Calculated properties

We ran vdW-DF2 on Tl3CuNb2Se12 [P21/c] and found that its unit-cell volume is 2218 Å³ and its number of formula units Z is 4.
We ran DFT (r2SCAN) on CuCoSc$_{6}$ [I4/mmm, no. 139] and found that its unit cell volume is 335.0 Å³, its number of atoms in the cell is 16 and its volume per atom is 20.94 Å³.
When BiAuCs$_{2}$ [P2$_{1}$/m, no. 11] is calculated with DFT (r2SCAN), the unit cell volume is 1465 Å³ and the number of atoms in the cell is 32.
We ran SevenNet-l3i5 (machine-learned potential) on PtTl$_{2}$Br$_{4}$ [P4/mmm, no. 123] and found that its unit cell volume (7 atoms) is 253.5 Å³.
We ran vdW-DF-cx on B2 CuTi and found that its unit cell volume is 28.33 Å³ and its number of atoms in the cell is 2.
We ran DFT (PBEsol) on Au$_{3}$FrS$_{2}$ [C2/m, no. 12] and found that its unit cell volume is 352.4 Å³ and its number of atoms in the cell is 12.
When HfTiC2 [R-3m] is calculated with DFT (r2SCAN), the unit cell volume (hexagonal axes, 12 atoms) is 136.0 Å³.
We ran DFT (PBEsol) on manganese(II) oxide [P6$_{3}$mc, no. 186] (remark: not the ground state) and found that its unit cell volume (Z = 4) is 106.0 Å³.
We ran DFT (r2SCAN) on Fe$_{6}$VGe [R$\bar{3}$m, no. 166] and found that its unit cell volume (hexagonal axes, Z = 3) is 289.7 Å³ and its volume per atom is 12.07 Å³.
We ran MACE-MPA-0 (machine-learned potential) on HgCdSiSe$_{4}$ [I$\bar{4}$, no. 82] and found that its unit cell volume is 388.9 Å³, its number of formula units Z is 2 and its volume per atom is 27.78 Å³.
When mercury pyroantimonate [Fd$\bar{3}$m, no. 227] is calculated with DFT (r2SCAN), the unit cell volume is 1124 Å³ and the number of formula units Z is 8.
We ran MACE-MPA-0 (machine-learned potential) on ZnCdMg$_{2}$O$_{4}$ [Pm, no. 6] and found that its cell volume V is 106.5 Å³ and its number of formula units Z is 1.
When inverse trirutile WCr$_{2}$O$_{6}$ [P4$_{2}$/mnm, no. 136] is calculated with r²SCAN+U, the unit-cell volume is 187.2 Å³ and the number of formula units Z is 2.
We ran DFT (r2SCAN) on AlNi$_{6}$Ge [Fm$\bar{3}$m, no. 225] and found that its volume of the unit cell is 351.7 Å³, its number of atoms in the cell is 32 and its volume per atom is 10.99 Å³.
When CdAu$_{3}$ [Fm$\bar{3}$m, no. 225] is calculated with PET-OMAD-S (machine-learned potential), the unit cell volume (16 atoms) is 280.5 Å³.
When GaIrV [I4mm, no. 107] is calculated with HSE03, the volume of the conventional unit cell is 82.23 Å³ and the number of atoms in the cell is 6.